Computed values

Formula; Space group; Theory; Result
Ga2Cu2Se7Cl8; C2/c; r2SCAN+rVV10; "field gradient Vzz (Cu) 1.54 ×10²¹ V/m²; field gradient's asymmetry (Cu) 0.60; quadrupole coupling size (Cu) 8.18 MHz; highest NQR line (Cu) 4.33 MHz; field gradient Vzz (Ga) 4.44 ×10²¹ V/m²; field gradient's asymmetry (Ga) 0.91"
SnAu5Ge; P4/mmm; r2SCAN; "field gradient Vzz (Sn) -5.65 ×10²¹ V/m²; field gradient's asymmetry (Sn) 0.00; field gradient Vzz (Ge) 6.76 ×10²¹ V/m²; field gradient's asymmetry (Ge) 0.00; quadrupole coupling size (Ge) 32.0 MHz; highest NQR line (Ge) 5.34 MHz"
RbTl2NpCl8; P2/m; r2SCAN+rVV10; "field gradient Vzz (Rb) 1.91 ×10²¹ V/m²; field gradient's asymmetry (Rb) 0.62; quadrupole coupling size (Rb) 6.17 MHz; highest NQR line (Rb) 3.28 MHz; field gradient Vzz (Tl) -12.3 ×10²¹ V/m²; field gradient's asymmetry (Tl) 0.78"
ZrAg3CsTe4; P21/m; r2SCAN+rVV10; "field gradient Vzz (Cs) -1.39 ×10²¹ V/m²; field gradient's asymmetry (Cs) 0.04; quadrupole coupling size (Cs) 0.115 MHz; highest NQR line (Cs) 0.025 MHz; field gradient Vzz (Zr) -0.50 ×10²¹ V/m²; field gradient's asymmetry (Zr) 0.32"
Ni2RuZn; P4/mmm; r2SCAN; "field gradient Vzz (Ni) -0.85 ×10²¹ V/m²; field gradient's asymmetry (Ni) 0.00; quadrupole coupling size (Ni) 3.32 MHz; highest NQR line (Ni) 1.66 MHz; field gradient Vzz (Ru) -0.68 ×10²¹ V/m²; field gradient's asymmetry (Ru) 0.00"
Bi2EuS4; Pnma; r2SCAN; "field gradient Vzz (Eu) -3.45 ×10²¹ V/m²; field gradient's asymmetry (Eu) 0.56; quadrupole coupling size (Eu) 75.2 MHz; highest NQR line (Eu) 21.4 MHz"
C18H12F2O6; P21/c; r2SCAN+rVV10; "field gradient Vzz (F) 27.5 ×10²¹ V/m²; field gradient's asymmetry (F) 0.16"
Pt2SbTe; R3m; r2SCAN+rVV10; "field gradient Vzz (Sb) 5.86 ×10²¹ V/m²; field gradient's asymmetry (Sb) 0.00; quadrupole coupling size (Sb) 77.0 MHz; highest NQR line (Sb) 23.1 MHz; field gradient Vzz (Te) -8.87 ×10²¹ V/m²; field gradient's asymmetry (Te) 0.00"
ThTe2I2; C2/m; r2SCAN+rVV10; "field gradient Vzz (Th) -2.83 ×10²¹ V/m²; field gradient's asymmetry (Th) 0.47; quadrupole coupling size (Th) 213 MHz; highest NQR line (Th) 61.3 MHz; field gradient Vzz (I) -15.8 ×10²¹ V/m²; field gradient's asymmetry (I) 0.86"
TaCrGaO6; P42nm; r2SCAN+U; "field gradient Vzz (Ga) 1.95 ×10²¹ V/m²; field gradient's asymmetry (Ga) 0.43; quadrupole coupling size (Ga) 8.04 MHz; highest NQR line (Ga) 4.14 MHz; field gradient Vzz (Cr) -8.50 ×10²¹ V/m²; field gradient's asymmetry (Cr) 0.39"
CaRbCsBr4; I4mm; r2SCAN+rVV10; "field gradient Vzz (Cs) -3.02 ×10²¹ V/m²; field gradient's asymmetry (Cs) 0.00; quadrupole coupling size (Cs) 0.250 MHz; highest NQR line (Cs) 0.054 MHz; field gradient Vzz (Rb) -1.35 ×10²¹ V/m²; field gradient's asymmetry (Rb) 0.00"
GaInAu; P4/nmm; r2SCAN; "field gradient Vzz (In) 0.11 ×10²¹ V/m²; field gradient's asymmetry (In) 0.00; quadrupole coupling size (In) 2.00 MHz; highest NQR line (In) 0.334 MHz; field gradient Vzz (Ga) 0.28 ×10²¹ V/m²; field gradient's asymmetry (Ga) 0.00"
GaMgSc; P63/mmc; r2SCAN; "field gradient Vzz (Sc) -3.49 ×10²¹ V/m²; field gradient's asymmetry (Sc) 0.00; quadrupole coupling size (Sc) 18.6 MHz; highest NQR line (Sc) 3.98 MHz; field gradient Vzz (Mg) 1.76 ×10²¹ V/m²; field gradient's asymmetry (Mg) 0.00"
Sr2MgAl; P4/mmm; r2SCAN; "field gradient Vzz (Sr) -0.26 ×10²¹ V/m²; field gradient's asymmetry (Sr) 0.00; quadrupole coupling size (Sr) 1.90 MHz; highest NQR line (Sr) 0.317 MHz; field gradient Vzz (Mg) 0.27 ×10²¹ V/m²; field gradient's asymmetry (Mg) 0.00"
LaSb3; Pm-3m; r2SCAN+rVV10; "field gradient Vzz (La) 0.00 ×10²¹ V/m²; field gradient Vzz (Sb) 29.5 ×10²¹ V/m²; field gradient's asymmetry (Sb) 0.00; quadrupole coupling size (Sb) 388 MHz; highest NQR line (Sb) 116 MHz"
In3PdY3Ge2; P-62m; r2SCAN; "field gradient Vzz (Y) -0.76 ×10²¹ V/m²; field gradient's asymmetry (Y) 0.71; field gradient Vzz (Pd) -0.95 ×10²¹ V/m²; field gradient's asymmetry (Pd) 0.00; quadrupole coupling size (Pd) 15.2 MHz; highest NQR line (Pd) 4.57 MHz"